Computed values

KV2O4(IO3)3 in Ima2
functional: LAK
unit-cell volume (76 atoms): 1185 Å³

orthorhombic-I hafnium oxide in Pbca
functional: DFT (PBEsol)
unit-cell volume (24 atoms): 271.2 Å³

Hf6Cd4Tl2N3 in P3m1
functional: r2SCAN meta-GGA
unit-cell volume (15 atoms): 271.6 Å³
volume per atom: 18.11 Å³

Bi4GeSe3 in P2/c
functional: DFT (PBEsol)
unit-cell volume (Z = 2): 431.7 Å³

potassium yttrium borohydride (KY(BH4)4) in Cmcm
functional: r2SCAN meta-GGA
unit-cell volume (88 atoms): 1008 Å³
volume per atom: 11.45 Å³

perovskite lanthanum hafnium oxynitride
functional: r2SCAN meta-GGA
unit-cell volume: 276.6 Å³
number of formula units Z: 4

MnCo5GeSi in Pmmn
functional: r2SCAN meta-GGA
unit-cell volume: 178.7 Å³
number of atoms in the cell: 16
volume per atom: 11.17 Å³

Sr2LaFeRu2O9 in P-3m1
functional: DFT (PBEsol)
unit-cell volume: 179.5 Å³
number of formula units Z: 1

niobium pentoxide (Nb2O5) in C2/c
functional: r2SCAN+rVV10
unit-cell volume (Z = 4): 275.0 Å³

K3TeO3F3 in R3
functional: HSE06 hybrid DFT
unit-cell volume (hexagonal axes): 526.7 Å³
number of atoms in the cell: 30
volume per atom: 17.56 Å³

Ta2W4Mo in R-3m
functional: HSE06 hybrid DFT
unit-cell volume (hexagonal axes, 21 atoms): 341.9 Å³

Ba6PtSnO2 in P4/mmm
functional: DFT-LDA
unit-cell volume (10 atoms): 295.5 Å³

Bi2InTe3 in R-3m
functional: r2SCAN+rVV10
unit-cell volume (hexagonal axes, Z = 18): 3819 Å³
volume per atom: 35.36 Å³

PbVO3(OH) in P-1
functional: r2SCAN+rVV10
unit-cell volume (14 atoms): 191.5 Å³

Rb3AlV2O8 in P-3m1
functional: r2SCAN+rVV10
unit-cell volume: 209.7 Å³
number of formula units Z: 1
volume per atom: 14.98 Å³

Co3Al2B2 in Cmmm
functional: r2SCAN meta-GGA
unit-cell volume (Z = 2): 135.2 Å³

pyrochlore lanthanum dititanate
functional: PW91
unit-cell volume (Z = 8): 1157 Å³

In3Ga2P4As in R3m
functional: PBE+D3
unit-cell volume (hexagonal axes, 30 atoms): 741.8 Å³

PdAgBr6 in C2/m
functional: r2SCAN+D3(BJ)
unit-cell volume (16 atoms): 455.5 Å³

LaCoAl6 in P4/mmm
functional: DFT (PBEsol)
unit-cell volume: 145.9 Å³
number of formula units Z: 1

ZnAl2Se4 in Fd-3m
functional: vdW-DF
unit-cell volume (Z = 8): 1315 Å³

Ta2Se in P4/nmm
functional: PET-OMAD-S (machine-learned potential)
unit-cell volume: 115.0 Å³
number of atoms in the cell: 6

Al5Sb3O3 in Pmm2
functional: SOGGA
unit-cell volume: 245.8 Å³
number of formula units Z: 1

silver tetrachloroaurate (AgAuCl4) in I-4
functional: optB86b-vdW
unit-cell volume (12 atoms): 323.3 Å³
volume per atom: 26.94 Å³

Hg5S4Te in R3m
functional: r2SCAN meta-GGA
unit-cell volume (hexagonal axes): 834.3 Å³
number of atoms in the cell: 30

Be2Mg2STe3 in Pmm2
functional: PET-MAD-S 1.6 (machine-learned potential)
unit-cell volume: 201.4 Å³
number of atoms in the cell: 8

BiSb3 in R-3m
functional: r2SCAN meta-GGA
unit-cell volume (hexagonal axes): 794.3 Å³
number of atoms in the cell: 24
volume per atom: 33.10 Å³

cobalt dioxide (CoO2) in C2/m
functional: r2SCAN+U+rVV10
unit-cell volume (6 atoms): 59.52 Å³
volume per atom: 9.920 Å³

ScHfAu4 in P4/mmm
functional: r2SCAN meta-GGA
unit-cell volume (Z = 1): 109.8 Å³

AlBN2 in Pc
functional: r2SCAN+rVV10
unit-cell volume (8 atoms): 71.41 Å³

Lu2Cu2SrPbTe6 in Amm2
functional: AM05
unit-cell volume: 661.3 Å³
number of atoms in the cell: 24
volume per atom: 27.55 Å³

InHfIr2 in I4/mmm
functional: optPBE-vdW
unit-cell volume: 138.8 Å³
number of atoms in the cell: 8
volume per atom: 17.34 Å³